Calculated properties

r2SCAN, static, by perturbation theory run on Ba3Pb2(BO3)3Cl [C222_1] finished: static SHG d_max (parallel polarizations) = 1.12 pm/V, powder average of the second-order non-linear coefficient d at zero frequency = 0.82 pm/V